Simulation summary

formula  symmetry  functional  result
Sc2Rh3Ga2  C2/m  DFT-r2SCAN  Im ε_inter at ħω = 0.5 eV 33; Im ε_inter at ħω = 0.75 eV 33; Im ε_inter at ħω = 1 eV 29; Im ε_inter at ħω = 1.25 eV 28; Im ε_inter at ħω = 1.5 eV 23; Im ε_inter at ħω = 2 eV 19
Sr2CuSn3  Fmmm  DFT-r2SCAN  Im ε_inter at ħω = 3 eV 12; Im ε_inter at ħω = 5 eV 5.1
CaPtZn2  Pnma  DFT-r2SCAN  Im ε_inter at ħω = 0.5 eV 71; Im ε_inter at ħω = 0.75 eV 48; Im ε_inter at ħω = 1 eV 30; Im ε_inter at ħω = 1.25 eV 24; Im ε_inter at ħω = 1.5 eV 21; Im ε_inter at ħω = 2 eV 15
La2IrSi3  Fmmm  DFT-r2SCAN  Im ε_inter at ħω = 3 eV 15; Im ε_inter at ħω = 5 eV 11
Au2ZnAl6  Immm  DFT-r2SCAN  Im ε_inter at ħω = 3 eV 32; Im ε_inter at ħω = 5 eV 5.5
SmGaSb2  C2221  r²SCAN+rVV10  Im ε_inter at ħω = 3 eV 18; Im ε_inter at ħω = 5 eV 8.9
Ca4BiAsN  Cmcm  r²SCAN+rVV10  Im ε_inter at ħω = 0.5 eV 20; Im ε_inter at ħω = 0.75 eV 11; Im ε_inter at ħω = 1 eV 10; Im ε_inter at ħω = 1.25 eV 5.6; Im ε_inter at ħω = 1.5 eV 3.7; Im ε_inter at ħω = 2 eV 0.18
LaPtCu  P-6m2  DFT-r2SCAN  Im ε_inter at ħω = 0.5 eV 42; Im ε_inter at ħω = 0.75 eV 38; Im ε_inter at ħω = 1 eV 34; Im ε_inter at ħω = 1.25 eV 26; Im ε_inter at ħω = 1.5 eV 15; Im ε_inter at ħω = 2 eV 18
Sc2IrAl8  P4/mmm  DFT-r2SCAN  Im ε_inter at ħω = 3 eV 16; Im ε_inter at ħω = 5 eV 12
WIr2Zn2  Cmmm  DFT-r2SCAN  Im ε_inter at ħω = 0.5 eV 32; Im ε_inter at ħω = 0.75 eV 24; Im ε_inter at ħω = 1 eV 22; Im ε_inter at ħω = 1.25 eV 30; Im ε_inter at ħω = 1.5 eV 34; Im ε_inter at ħω = 2 eV 28
ScIrAl5  P4/mmm  DFT-r2SCAN  Im ε_inter at ħω = 0.5 eV 30; Im ε_inter at ħω = 0.75 eV 25; Im ε_inter at ħω = 1 eV 19; Im ε_inter at ħω = 1.25 eV 22; Im ε_inter at ħω = 1.5 eV 25; Im ε_inter at ħω = 2 eV 20
Hf4RhN2  Cmcm  DFT-r2SCAN  Im ε_inter at ħω = 0.5 eV 64; Im ε_inter at ħω = 0.75 eV 42; Im ε_inter at ħω = 1 eV 27; Im ε_inter at ħω = 1.25 eV 22; Im ε_inter at ħω = 1.5 eV 21; Im ε_inter at ħω = 2 eV 13
Bi3Te2Se  P-3m1  r²SCAN+rVV10  Im ε_inter at ħω = 0.5 eV 20; Im ε_inter at ħω = 0.75 eV 24; Im ε_inter at ħω = 1 eV 20; Im ε_inter at ħω = 1.25 eV 20; Im ε_inter at ħω = 1.5 eV 25; Im ε_inter at ħω = 2 eV 40
RhIr2Cu  C2/m  DFT-r2SCAN  Im ε_inter at ħω = 0.5 eV 134; Im ε_inter at ħω = 0.75 eV 130; Im ε_inter at ħω = 1 eV 104; Im ε_inter at ħω = 1.25 eV 81; Im ε_inter at ħω = 1.5 eV 53; Im ε_inter at ħω = 2 eV 31
Sr2MgRh4Ge3  P-4m2  DFT-r2SCAN  Im ε_inter at ħω = 0.5 eV 51; Im ε_inter at ħω = 0.75 eV 46; Im ε_inter at ħω = 1 eV 35; Im ε_inter at ħω = 1.25 eV 26; Im ε_inter at ħω = 1.5 eV 20; Im ε_inter at ħω = 2 eV 17
LaOsRhB2  F222  DFT-r2SCAN  Im ε_inter at ħω = 3 eV 14; Im ε_inter at ħω = 5 eV 8.0